Computed values

Formula; Symmetry; Case; Theory; Remark; Result
HgSnS; Cmcm; -; HSE06+SOC; -; "Seebeck coefficient Sa of the undoped material at 300 K -39 uV/K; Seebeck coefficient Sa of the undoped material at 600 K -60 uV/K; Seebeck coefficient Sa of the undoped material at 900 K -76 uV/K; undoped b-axis Seebeck coefficient at 300 K -66 uV/K; undoped b-axis Seebeck coefficient at 600 K -98 uV/K; undoped b-axis Seebeck coefficient at 900 K -117 uV/K"
Mg2InSi; P21/m; -; r2SCAN meta-GGA; -; "reflectance dip wavelength 690 nm; reflectivity at the dip wavelength 58 %"
LaHfSbO6; P312; -1% biaxial strain in the (11-20) plane; HSE06 hybrid DFT; -; calculated E_gap 5.25 eV
Nb6PdAu; Cmmm; -; r2SCAN meta-GGA; -; atomic volume 17.4 Å³/atom
SrCu4Al4; I4/m; -; r2SCAN meta-GGA; -; "interband ε2 at 0.5 eV 28; interband ε2 at 0.75 eV 26; interband ε2 at 1 eV 44; interband ε2 at 1.25 eV 45; interband ε2 at 1.5 eV 36; interband ε2 at 2 eV 29"
Ba4AgAl; P4/mmm; -; r²SCAN+rVV10; -; electronic DOS at the Fermi energy 0.73 per eV per atom
Sc2Zr; Cmcm; -; r2SCAN meta-GGA; -; "interband ε2 at 0.5 eV 53; interband ε2 at 0.75 eV 23; interband ε2 at 1 eV 25; interband ε2 at 1.25 eV 25; interband ε2 at 1.5 eV 26; interband ε2 at 2 eV 23"
LaMgCuIn; F-43m; -; r2SCAN meta-GGA; -; atomic volume 23.5 Å³/atom
MoTe2/HfS3 vdW heterojunction; -; -; r²SCAN+rVV10; -; "adhesion energy 17.5 meV/Å^2; interlayer distance d 3.62 Å; interface dipole -0.00590 eV"
SrCoP2O7; P21/c; -; r²SCAN+U; -; "average partial charge on strontium by Bader partitioning 1.71 e; average partial charge on cobalt by Bader partitioning 1.46 e; average partial charge on phosphorus by Bader partitioning 3.88 e; average partial charge on oxygen by Bader partitioning -1.56 e"
Ag2MgNiF6; Fm-3m; -; r²SCAN+U; -; mean Ni spin magnetic moment including the spin polarization it induces 2 μB
SrNiSn2; Pnma; -; r2SCAN meta-GGA; -; "Sr 4d projected DOS at the Fermi level (states/eV per Sr atom) 0.32; Ni 3d projected DOS at the Fermi level (states/eV per Ni atom) 0.43; Sn 5s projected DOS at the Fermi level (states/eV per Sn atom) 0.041; Sn 5p projected DOS at the Fermi level (states/eV per Sn atom) 0.35"
HfFeIn5; P4/mmm; -; r2SCAN meta-GGA; -; magnetic moment 0.00 Bohr magnetons per atom
NaLiTiF6; P312; -; r2SCAN meta-GGA; -; "frequency of the lowest Γ-point optical mode (negative values denote imaginary frequencies) 95.03 cm^-1; one-third of the trace of the high-frequency dielectric tensor 2.298; directionally averaged long-wavelength refractive index 1.516; birefringence (ne − no) 0.015"
cubic Laves phase ScNi2; -; (110) surface, terminated by half a plane of Ni, with ScNi beneath; r2SCAN meta-GGA; -; Ni surface-atom displacement along the outward normal, referenced to the slab center -0.23 Å
amorphous 47.1Ta2O5-33.8SiO2-19.1HfO2 (mol%); -; -; r²SCAN+rVV10; a learned potential made the glass; "κ_min (Cahill-Pohl, 300 K) 0.74 W/mK; high-temperature k_min from the Cahill model 0.79 W/mK; longitudinal acoustic (LA) sound velocity vLA 3.77 km s⁻¹; transverse acoustic velocity 2.21 km s⁻¹"
HfSnO4; C2/c; -0.75% (100) biaxial strain; DFT (PBEsol); without LO-TO splitting; ω_max(Γ) 729 cm^-1
K10PbHf3Mo12O48; R-3; -; r2SCAN meta-GGA; -; "formation energy relative to the convex hull 12 meV per atom; E_coh 5.56 eV atom⁻¹; density 4.06 g/cm³; ΔEf with SOC -2.391 eV atom⁻¹"
TiTaF; Cm; -; r²SCAN+rVV10; -; "average partial charge on titanium by Bader partitioning 1.20 e; average partial charge on tantalum by Bader partitioning -0.42 e; average partial charge on fluorine by Bader partitioning -0.78 e"
BiPO2F6; P-1; with the lattice vectors of SbPO2F6; HSE06+D3(BJ); -; calculated direct band gap 4.729 eV
Zn2MnPN4; I-42m; -; r²SCAN shifted to the HSE06 gap; -; "calculated offset of the absorption onset above the band gap 0.24 eV; E_onset (direct absorption, α = 10/μm) 1.41 eV; coefficient of direct absorption for 589 nm light 16 per μm; ideal solar cell efficiency for a 0.5 μm thick absorber with direct absorption only 25.0 %"
GaPCl; R-3m; -; r²SCAN+rVV10 shifted to the HSE06 gap; -; "ordinary index no at 589 nm (E ⊥ c) 2.55; n (E ∥ c, λ = 589 nm) 2.50"
Zr2FeNiSb2; I-42d; 121Sb Mössbauer spectrum; r2SCAN meta-GGA; -; "isomer shift at Sb nuclei (InSb standard) 2.78 mm/s; eQV_zz(Sb) 2.14 mm/s; electric field gradient Vzz at Sb -4.88 ×10²¹ V/m²; (Vxx − Vyy)/Vzz at the Sb site 0.84"
NiPt8; I4/mmm; -; r2SCAN meta-GGA; -; "electronic density of states N(EF) with SO coupling 0.91 per eV per atom; cohesive energy per atom with spin-orbit coupling (SOC) 5.08 eV atom⁻¹"
LuTh2H6; I4/mmm; -; r2SCAN meta-GGA; -; magnetic moment 0.00 Bohr magnetons per atom
Mn5Si3-type Zr5Si3; P63/mcm; Co in dilute solid solution; r2SCAN meta-GGA; "it replaces Si; with a chemical potential of -1.84 eV for the replaced atom"; solution energy E_sol (elemental solute reference) 0.81 eV
C6H16I2N2Pt; C2/c; -; r²SCAN+rVV10; -; electron effective mass 1.40 mₑ
CaVO2; R-3m; T = 600 K; r²SCAN+U; -; "κL ∥ a (within one 100 nm grain) 11 W/mK; lattice thermal conductivity κL of an individual 100 nm crystallite along the b axis 11 W/mK; intragrain lattice thermal conductivity along c for a grain size of 100 nm 8.1 W/mK"
ZrCl2(0001)/Pb2O3(10-2); -; -; r²SCAN+rVV10; -; "separation work 0.24 J m⁻²; d_min (film–substrate) 3.19 Å; interface dipole -0.19 eV"
La2Ni4GeAs3; P-4m2; -; r2SCAN meta-GGA; -; "interband ε2 at 3 eV 10; interband ε2 at 5 eV 8.5"
Ti3Ru4Al; R-3m; -; r2SCAN meta-GGA; -; "ωp 4.01 eV; rms Fermi velocity ⟨v_F²⟩^(1/2) 4.18 ×10⁵ m/s; bulk resistivity × electron mean free path 14.6 ×10⁻¹⁶ Ω m²; ħω_p,min 3.94 eV; ωp,max 4.16 eV; ρλ product along the best axis 13.1 ×10⁻¹⁶ Ω m²"
BaSrCu2Se2F2; P4mm; lanthanum replacing strontium, growth conditions most conducive to defect formation; r²SCAN with HSE06 band edges; further charges may be stable; ΔEf(q = +1) with the Fermi energy at the VBM -0.28 eV